{"formula": "Y₃Te₂Se₂", "sg": "Cmmm", "xc": "r²SCAN+rVV10", "unit cell volume [Å³]": 418.2, "number of atoms in the cell": 14}
{"formula": "CSi₃", "sg": "Fmm2", "xc": "PBE", "unit cell volume [Å³]": 248.6, "number of atoms in the cell": 16}
{"formula": "AsI3", "sg": "P-31m", "xc": "PET-OMAD-S+D3(BJ) (machine-learned potential)", "unit cell volume [Å³]": 263.6, "number of formula units Z": 2}
{"formula": "BiAg₃Se₄", "sg": "P4̄3m", "xc": "SG4", "unit cell volume (Z = 1) [Å³]": 218.5, "volume per atom [Å³]": 27.31}
{"formula": "VW₃S₇Se", "sg": "P3m1", "xc": "PBE+D3(BJ)", "unit cell volume (Z = 1) [Å³]": 209.1}
{"formula": "CuRbS₂", "sg": "Cmcm", "xc": "r2SCAN", "unit cell volume [Å³]": 512.2, "number of formula units Z": 4, "volume per atom [Å³]": 32.01}
{"formula": "AlAg₂SrSb", "sg": "I4mm", "xc": "PET-OMat-S (machine-learned potential)", "unit cell volume [Å³]": 242.8, "number of atoms in the cell": 10}
{"formula": "AlGaAs2", "sg": "P3m1", "xc": "PET-MAD-S 1.6 (machine-learned potential)", "unit cell volume [Å³]": 183.1, "number of formula units Z": 2}
{"formula": "KGe₃P₃", "sg": "Pmc2₁", "xc": "SevenNet-l3i5 (machine-learned potential)", "unit cell volume [Å³]": 359.3, "number of formula units Z": 2}
{"formula": "La3MnFeSb3O14", "sg": "R-3m", "xc": "r2SCAN", "unit cell volume (hexagonal axes, Z = 3) [Å³]": 876.5}
{"formula": "Ca2Mg3Pd2", "sg": "C2/m", "xc": "HISS", "unit cell volume [Å³]": 327.1, "number of atoms in the cell": 14}
{"formula": "TaZrSe₂Te₂", "sg": "P2/m", "xc": "PBE", "unit cell volume [Å³]": 171.5, "number of atoms in the cell": 6}